Calculated properties

LiLaTe2 (lithium lanthanum telluride) in P3m1, No. 156 by TM (remark: doubtful: the cell isn't fully relaxed) → unit cell volume 134.3 Å³, number of formula units Z 1
tetragonal BiOBr in P4/nmm by HSE06+D3 → volume of the unit cell 119.8 Å³, number of formula units Z 2, volume per atom 19.96 Å³
Ag2CuSn intermetallic in Pm, No. 6 by PBEsol → unit cell volume 134.5 Å³, number of formula units Z 2
Na2U2PuSe6 (sodium uranium plutonium selenide) in C2/m, No. 12 by r2SCAN+rVV10 → unit-cell volume (22 atoms) 625.9 Å³, volume per atom 28.45 Å³
bismuth orthosilicate (Bi4Si3O12) in I-43d, No. 220 by r²SCAN → cell volume V (Z = 4) 1096 Å³, volume per atom 14.42 Å³
La2Au3AlSn4 intermetallic in P-4m2, No. 115 by PBEsol → unit cell volume (Z = 1) 237.8 Å³, volume per atom 23.78 Å³
ScZr2Br2Cl5 in P1, No. 1 by r2SCAN+rVV10 → conventional cell volume (Z = 2) 510.2 Å³, volume per atom 25.51 Å³
lithium niobite (LiNbO2) by PET-MAD-S 1.6 (machine-learned potential) → conventional cell volume 76.49 Å³, number of formula units Z 2
chalcopyrite CuTlSe2 by PET-OMat-S (machine-learned potential) → unit cell volume (16 atoms) 425.0 Å³
Mg5BeNiO8 (magnesium beryllium nickel oxide) in Immm, No. 71 by HSE06 → conventional cell volume (30 atoms) 273.4 Å³
ZnMnO3 in Pnma by r2SCAN+U → unit cell volume (20 atoms) 223.2 Å³
HfZrTi2Se8 in P2/m by optB88-vdW → conventional cell volume 291.5 Å³, number of atoms in the cell 12
Ru3Al5 in Amm2 by r2SCAN+SOC → volume of the conventional unit cell 226.3 Å³, number of atoms in the cell 16
Cd2Ge2Sb3P in C2, No. 5 by PBEsol → volume of the unit cell (16 atoms) 455.8 Å³
K2NpW3O12 (potassium neptunium tungsten oxide) in R-3m, No. 166 by r²SCAN → unit cell volume (hexagonal axes, Z = 3) 884.5 Å³
CeIr3 intermetallic in R-3m, No. 166 by PBEsol → volume of the conventional unit cell (hexagonal axes, Z = 9) 627.9 Å³